DFT results

[DFT (r2SCAN)] Sc5Ge2Bi2 (Cmce, no. 64): shear modulus of elasticity = 44.2 GPa, Young's modulus = 110 GPa, lateral contraction ratio ν = 0.25, mass density = 6.38 g/cm^3, K = 72.4 GPa, A_U = 0.26